At the r2SCAN + spin-orbit coupling level, p-type carriers in Ba5OSe4 (I4, tetragonal) shows a highest power factor over relaxation time (300 K) of 14 ×10¹⁰ W/(m K² s), a highest power factor over relaxation time (600 K) of 30 ×10¹⁰ W/(m K² s) and a highest power factor over relaxation time (900 K) of 41 ×10¹⁰ W/(m K² s).
At the r2SCAN+rVV10 level, Ba2BiAt (R-3m) shows a density of 6.06 g/cm³.
According to rev-vdW-DF2, Po3P2 (R-3m) has an energy of formation of 0.22 eV per atom.
At the r2SCAN+rVV10 level, BaYAgSe2S (Cmcm, orthorhombic) shows an energy above hull of 0.0 meV/atom, a cohesive energy of 4.90 eV/atom and a density of 5.67 g/cm³.
According to r2SCAN+rVV10, AgZn2AlTe4(101) (I-42m, tetragonal) (terminated by half a layer of Ag, with Te beneath, from the bulk band edges) has a surface ionization energy of 5.31 eV.
According to HSE06 hybrid DFT, a Cr_Ga center in monoclinic gallium oxide (lattice site 4i, frac. coords [0.34, 0, 0.19]) has a zero phonon line (electron capture at charge +1) of 2.99 eV, a relaxation energy (electron capture at charge +1) of 0.99 eV, a mean phonon energy (electron capture at charge +1) of 85 meV, a lower bound on the Huang Rhys factor (electron capture at charge +1) of 11.6, a classical barrier to nonradiative capture (electron capture at charge +1) of 1.01 eV and an emission peak if radiative (electron capture at charge +1) of 2.00 eV.
At the r2SCAN+U level, NiFe5O8 (C2/m, monoclinic) shows a hole mass (at 10° from the normal to the bc plane) of 1.8 m_e, a hole mass (along b) of 4.7 m_e and a hole mass (at 10° from c) of 4.9 m_e.
At the r2SCAN+rVV10 with HSE06 band edges level, Fd-3m Ge(111) on C2/c PrNbO4(110), fit 2 (remark: 4f levels left out) shows a valence offset (film less substrate) of 3.27 eV and a conduction offset (film less substrate) of -1.30 eV.
At the r2SCAN meta-GGA level, PbGaO(BO3) (Pnma) (at 300 K) shows a lattice thermal conductivity of 3.3 W/(m K), an isotopically pure lattice thermal conductivity of 3.3 W/(m K), a lattice thermal conductivity in 100 nm grains of 2.4 W/(m K), a lattice thermal diffusivity of 1.4 mm²/s, an isochoric heat capacity of 2.31 MJ/(m³ K) and a heat capacity weighted anharmonic linewidth percent of frequency of 2.5.
At the HSE06 hybrid DFT level, ScWN3 (P21/m, monoclinic) shows an electronic permittivity of 6.73, a refractive index of 2.59, a birefringence of 0.236, a reflectance below the gap of 0.197 and an electronic polarisability of 10.9 Å³ per formula unit.
At the HSE06 hybrid DFT level, RbKO (F-43m, cubic) shows an energy of formation of -0.93 eV per atom.
At the r2SCAN meta-GGA level, CsScCdBr6 (P312, trigonal) (remark: doubtful) shows a hole mass (harmonic mean over directions) of 3.809 m_e.
According to r2SCAN meta-GGA, Nb2InC (niobium indium carbide) (R-3m, rhombohedral) has a field gradient Vzz (Nb) of 2.88 ×10²¹ V/m², a field gradient's asymmetry (Nb) of 0.00, a quadrupole coupling size (Nb) of 22.3 MHz, a highest NQR line (Nb) of 3.72 MHz, a field gradient Vzz (In) of -23.7 ×10²¹ V/m² and a field gradient's asymmetry (In) of 0.00.
At the r2SCAN+rVV10 shifted to the HSE06 gap level, Nb2OTe4Cl10 (P-1) shows a refractive index at 589 nm (at 26° from b) of 1.92, a refractive index at 589 nm (at 37° from a) of 2.46 and a refractive index at 589 nm (at 46° from c) of 2.50.
At the r2SCAN meta-GGA level, Mg4STe3 (Cm, monoclinic) (remark: doubtful: two programs disagree under PBEsol) shows a volume of 30.6 Å³ per atom.
At the r2SCAN meta-GGA level, Ti4GaAl3 (Pmmm, orthorhombic) shows a nearest neighbours (Ti–Ti) of 2.79 Å, a nearest neighbours (Al–Al) of 2.80 Å and a nearest neighbours (Ga–Al) of 2.81 Å.